Calculated properties

vdW-DF-cx gives černýite (CdCu2S4Sn) (-1% uniaxial strain along [100]) (remark: doubtful: the gap is so narrow that the bands may be crossed or inverted) a computed band gap of 0.02 eV. Experiment gives unstrained CdCu2S4Sn (I-42m) a band gap of 1.37 eV.